Simulation summary

[r²SCAN] Ni7Pt5 (C2/m): sizes of spin moments (with spin-orbit coupling, Pt) = 0.33 μB, net spin moment (with spin-orbit coupling) = 7.59 μB per formula unit
[r²SCAN] MnCoSi2 (P4/mmm): site moments (Mn) = -0.12 μB, site moments (Co) = 0.30 μB
[r²SCAN] SrMg5Cu2 (Immm): interband ε2 (0.5 eV) = 104, interband ε2 (0.75 eV) = 50, interband ε2 (1 eV) = 25, interband ε2 (1.25 eV) = 16, interband ε2 (1.5 eV) = 14, interband ε2 (2 eV) = 11
[HSE06] Ca2PF (Pmmn), (001)-plane biaxial strain: +3%, cell clamped out of plane: calculated band gap = 2.04 eV
[TM] CsKCd2SPo2 (Cm): hole mass (harmonic mean over directions) = 0.365 m_e
[r²SCAN] HfTiAs2 (R3m): calculated band gap = 0.00 eV
[HSE06] MgP2O6 (C2/c), F on O's site, site 8f at 0.03 0.38 0.4: transition level above valence band (+1/-1) = 5.00 eV, transition level below conduction band (+1/-1) = 2.74 eV
[r²SCAN] Ca3Mg2Al (P4/mmm): quadrupole coupling size (Al) = 2.70 MHz, highest NQR line (Al) = 0.810 MHz
[r²SCAN] Y2Cu3AlGe4 (P-4m2): states at the Fermi level = 0.11 per eV per atom
[HSE06] CsPdO6I (P312): calculated band gap = 3.37 eV
[DD-r²SCANH] B4P2AsSb (Pmm2), under 20 GPa pressure: calculated band gap = 1.20 eV
[r²SCAN] BaSc2Ge3O10 (P21/m): bulk modulus = 94 GPa
[r²SCAN with HSE06 band edges] Ag2InBS4 (I-4), Si on B's site, in the growth that favours it most (remark: further charges may be stable): formation energy with Fermi level in mid gap = 0.46 eV
[r²SCAN+rVV10] amorphous Al62Si21B17 oxynitride with 47% N (remark: a learned potential made the glass): density = 2.951 g/cm³, Young's modulus = 175.185 GPa, mean coordination of the cations = 4.085, mean bond length = 1.770 Å, formation energy = -2.129 eV/atom
[r²SCAN+rVV10] Nd5Mg2 (C2/c) (remark: 4f moments left out): magnetic moment = 0.00 μB per atom
[r²SCAN+rVV10] Cs2PbHg2Te4 (C2/m): volume = 38.1 Å³ per atom
[r²SCAN] Sr2CaPt2 (P4/mbm): interband ε2 (0.5 eV) = 43, interband ε2 (0.75 eV) = 35, interband ε2 (1 eV) = 23, interband ε2 (1.25 eV) = 18, interband ε2 (1.5 eV) = 25, interband ε2 (2 eV) = 13
[r²SCAN] Ba2FeCu3Ga10 (Cm): volume = 18.6 Å³ per atom
[SevenNet-l3i5 (machine-learned potential)] Au4Ag3 (Immm) (remark: without LO-TO splitting): highest zone-center phonon = 142 cm⁻¹
[r²SCAN+rVV10] F-43m BeTe(110) on F-43m GaP(110): work of separation = 1.63 J/m², shortest distance across = 2.13 Å, interface dipole = -0.17 eV
[r²SCAN] CoRhSi (Cmcm): plasma frequency = 2.32 eV, rms Fermi velocity = 2.09 ×10⁵ m/s, resistivity times mean free path = 22.3 ×10⁻¹⁶ Ω m², lowest plasma frequency = 2.15 eV, highest plasma frequency = 2.49 eV, resistivity times mean free path along best axis = 19.8 ×10⁻¹⁶ Ω m²
[r²SCAN] Zr2Fe3Ge (P63/mmc): field gradient Vzz (Zr) = -2.68 ×10²¹ V/m², field gradient's asymmetry (Zr) = 0.00, quadrupole coupling size (Zr) = 11.4 MHz, highest NQR line (Zr) = 3.42 MHz, field gradient Vzz (Fe) = -4.18 ×10²¹ V/m², field gradient's asymmetry (Fe) = 0.45
[r²SCAN+SOC] ZrTiAg2Si4 (P4mm): density of states within about 0.2 eV of the Fermi level = 0.384 states/eV per atom
[r²SCAN] ScNi (Pnma): plasma frequency = 3.74 eV, rms Fermi velocity = 3.52 ×10⁵ m/s, resistivity times mean free path = 12.9 ×10⁻¹⁶ Ω m², lowest plasma frequency = 2.94 eV, highest plasma frequency = 4.27 eV, resistivity times mean free path along best axis = 10.5 ×10⁻¹⁶ Ω m²